First-principles data

At the r2SCAN with HSE06 band edges level, F_Se in La2SiO4Se [Pbcm, no. 57] (at the allowed chemical potentials that minimize its formation energy) (remark: further charges may be stable) shows an E_form at the VBM (q = +1) of -1.41 eV.